Calculated properties

1. LiTiIrSn (space group F-43m), on the lattice of LiHfIrSn: PBEsol directionally averaged hole effective mass (harmonic mean) 0.834 m_0, modulus of rigidity (Hill average) 58.24 GPa, Young's modulus (Voigt–Reuss–Hill average) 149.1 GPa, elastic stiffness constant C11 164.8 GPa, elastic stiffness constant C12 87.13 GPa
2. amorphous Si95B5 oxynitride with 17% N: r2SCAN+rVV10 (remark: a learned potential made the glass) density (d) 2.367 g/cm^3, E 92.361 GPa, average cation coordination 3.948, mean bond distance 1.640 Å, formation energy per atom -2.533 eV per atom
3. cuprite Cu2O(110)/tetragonal InGaAs2(100) [zincblende (110)] junction: r2SCAN+rVV10 minimum atom–atom distance between film and substrate 2.24 Å, dipole-induced potential shift at the interface -0.41 eV
4. α-Ge3N4(10-10)/β-PbF2(110) junction: r2SCAN+rVV10 work of separation per unit area 1.39 J m⁻², minimum atom–atom distance between film and substrate 1.77 Å, dipole-induced potential shift at the interface 0.396 eV
5. rhombohedral MgTiO3(01-12)/hexagonal AlN(11-20) junction: r2SCAN+rVV10 work of separation per unit area 3.22 J m⁻², minimum atom–atom distance between film and substrate 1.79 Å, dipole-induced potential shift at the interface -0.53 eV
6. Al24Pt9Sr4 (space group P-1): r2SCAN closest Pt–Al contact distance 2.52 Å, closest Sr–Al contact distance 3.13 Å
7. Sr2ZnIn (space group P4/mmm): r2SCAN electric field gradient Vzz at Sr -0.50 ×10²¹ V/m², asymmetry parameter η of the Sr EFG tensor 0.00, magnitude of e²qQ/h at the Sr site 3.66 MHz, highest-frequency Sr NQR line 0.611 MHz, electric field gradient Vzz at Zn 1.65 ×10²¹ V/m², asymmetry parameter η of the Zn EFG tensor 0.00
8. HgLi2K3F9 (space group P-3m1): r2SCAN maximum integrated spin magnetization within an atomic sphere 0.54 μB
9. HoRbTe4 (space group P4/nbm): HSE06 a-axis lattice thermal conductivity at room temperature (BTE, HSE06) 1.50 W/mK, κL along b at room temperature (BTE, HSE06) 1.50 W/mK, c-axis lattice thermal conductivity at room temperature from the Boltzmann transport equation with HSE06 0.41 W/mK, mean free path above which phonons carry half of the heat at room temperature (Boltzmann transport, HSE06) 18.5 nm, HSE06-BTE average κ_lat at room temperature with no isotope scattering 1.15 W/mK, τ_4ph⁻¹/τ_tot⁻¹ for heat-carrying phonons at room temperature (HSE06, Boltzmann equation) 8.0 %
10. Bi2ZnSr2 (space group Ibam): r2SCAN+rVV10 Im ε_inter at ħω = 3 eV 16, Im ε_inter at ħω = 5 eV 7.6
11. h-W2N3, nanosheet, 3 layers: vdW-DF3-opt2 cleavage energy Ecl 0.5 J m⁻²
12. monoclinic TaTe2(20-1)/tetragonal TeO2(100) junction: r2SCAN+rVV10 minimum atom–atom distance between film and substrate 3.43 Å, dipole-induced potential shift at the interface 0.00 eV
13. BaRbSbCl6 (space group P312): PBEsol directionally averaged hole effective mass (harmonic mean) 2.681 m_0, modulus of rigidity (Hill average) 4.12 GPa, Young's modulus (Voigt–Reuss–Hill average) 10.99 GPa, elastic stiffness constant C11 24.18 GPa, elastic stiffness constant C12 16.01 GPa
14. Fm-3m PbSe(110) on R-3m Sr3P2O8(01-12): r2SCAN+rVV10 work of separation per unit area 0.473 J m⁻², minimum atom–atom distance between film and substrate 2.60 Å, dipole-induced potential shift at the interface 0.978 eV
15. Au5Pd6As (space group Immm): r2SCAN per-atom electron population of the occupied As(4p) states 3.3, occupied As 4p band center relative to the Fermi level -5.14 eV
16. Cd3Be2SSe4 (space group I-4m2), -1.5% biaxial strain in the (001) plane: PET-OMat-S+D3(BJ) (machine-learned potential) mean atomic volume 22 Å³ per atom